ordered PbS₀.₇₅Se₀.₂₅ [Pm] | PBEsol | volume of the conventional unit cell (8 atoms) 211.8 Å³ | volume per atom 26.47 Å³
CaLa₂ThN₄ (calcium lanthanum thorium nitride) [I4/mmm] | r2SCAN+D4 | unit cell volume 282.2 Å³ | number of atoms in the cell 16
MgAl₂GeN₄ [Pm] | PBEsol | cell volume (8 atoms) 88.92 Å³ | volume per atom 11.12 Å³
ordered Rb₂S₀.₅Se₀.₅ [R3̄m] | PBEsol | conventional cell volume (hexagonal axes) 715.1 Å³ | number of atoms in the cell 18
CaPtSi (calcium platinum silicide) [P2₁3] | SevenNet-l3i5 (machine-learned potential) | unit-cell volume 260.8 Å³ | number of atoms in the cell 12
VCuPd2 [P4/mmm] | PBEsol | volume of the unit cell 53.31 Å³ | number of atoms in the cell 4
Ni8FeCo [Cmmm] | MACE-MPA-0 (machine-learned potential) | cell volume 220.6 Å³ | number of atoms in the cell 20 | volume per atom 11.03 Å³
Cs₄BiNbCl₁₂ (cesium bismuth niobium chloride) [R3̄m] | r2SCAN | volume of the conventional unit cell (hexagonal axes) 1797 Å³ | number of formula units Z 3
WC-type NbN [P6̄m2] | PBEsol | unit cell volume (2 atoms) 21.65 Å³ | volume per atom 10.82 Å³
CSn₃ [Pm] | PBEsol | unit cell volume (Z = 3) 293.5 Å³
Ba₂Sr₂AsSbBr₂ [P2/m] | optB88-vdW | cell volume 302.9 Å³ | number of atoms in the cell 8 | volume per atom 37.86 Å³
CClN [Pmmn] | rev-vdW-DF2 | unit-cell volume 116.8 Å³ | number of formula units Z 2
GaI₃ (gallium iodide) [C2/m] | r2SCAN+D4 | unit cell volume 717.1 Å³ | number of atoms in the cell 16 | volume per atom 44.82 Å³
Zn3Be2O5 [Pmmm] | r2SCAN | cell volume V (Z = 1) 96.40 Å³
ScAuGe (scandium gold germanide) [P6₃mc] | r2SCAN | volume of the conventional unit cell 112.0 Å³ | number of formula units Z 2
Co₂FeCu₇ intermetallic [Pm] | PBEsol | unit cell volume (Z = 1) 111.2 Å³
La₃CuO₅ (lanthanum copper oxide) [P6₃/mmc] | r2SCAN | conventional cell volume (18 atoms) 309.8 Å³
Ca2MgO3 [Immm] | rigid-ion Morse (force field) | volume of the unit cell 148.0 Å³ | number of atoms in the cell 12
TiTaN2 [R-3m] | r2SCAN | cell volume (hexagonal axes) 120.8 Å³ | number of atoms in the cell 12
Li2HgGeS2Te2 [C2] | r2SCAN | unit cell volume 411.2 Å³ | number of formula units Z 2 | volume per atom 25.70 Å³
VGa₂ intermetallic [P6₂22] | PBEsol | cell volume V (Z = 3) 131.3 Å³
CoFe₄GeO₈ [Imm2] | r2SCAN+U | unit cell volume (Z = 2) 301.0 Å³
La2Y2PSbBi2 [P2/m] | r2SCAN+SOC | conventional cell volume 251.2 Å³ | number of atoms in the cell 8
marcasite-type FeSe₂ [Pnnm] | r2SCAN+rVV10 | unit cell volume (Z = 2) 97.62 Å³
LiGaO2 [Fd-3m] | r2SCAN | unit cell volume 560.0 Å³ | number of formula units Z 16
Sn₄SiGe₃ [Cm] | PBEsol | cell volume 450.3 Å³ | number of formula units Z 2 | volume per atom 28.15 Å³
rock-salt GaSb | PBEsol | volume of the conventional unit cell (8 atoms) 185.1 Å³
MgHfPd intermetallic [P4/nmm] | r2SCAN | cell volume V 110.6 Å³ | number of atoms in the cell 6
TaC (tantalum carbide) [P6₃/mmc] | PBEsol | unit cell volume (4 atoms) 46.08 Å³
TiPdSb [F-43m] | r2SCAN | unit cell volume 241.3 Å³ | number of atoms in the cell 12
CrW3C2N2 [Fmm2] | PBEsol | cell volume V 309.4 Å³ | number of atoms in the cell 32
AuAgIn₃ intermetallic [C2] | PBEsol | volume of the conventional unit cell (Z = 4) 450.9 Å³